DFT results

crystal; symmetry; case; theory; remark; result
PdNd4O7; P-1, triclinic; (3-10) surface, top layer O, then Nd3O5 (out of Nd6Pd2O10), Nd and O, from the bulk band edges; HSE06; 4f levels left out; surface ionization energy 5.28 eV
ZnMg2SeS2; Cmc2_1, orthorhombic; Zn monovacancy; r2SCAN with HSE06 band edges; -; "transition level above valence band (+2/0) 0.91 eV; transition level below conduction band (+2/0) 2.90 eV; transition level above valence band (0/-1) 1.34 eV; transition level below conduction band (0/-1) 2.47 eV; transition level above valence band (-1/-2) 1.72 eV; transition level below conduction band (-1/-2) 2.09 eV"
Hg3BeS4; I-42m, tetragonal; biaxial ε∥ = +0.5%, (001) plane; PET-OMAD-S (machine-learned potential); without LO-TO splitting; highest zone-center phonon 498 cm-1
ordered BeCdZn0.5Hg0.5S3; Cm, monoclinic; -; HSE06; -; "highest zone-centre vibration of the computed cell 611.9 cm⁻¹; energy of mixing from BeCdHgS3 and BeCdZnS3 in the P3m1 structure 0.064 meV/atom"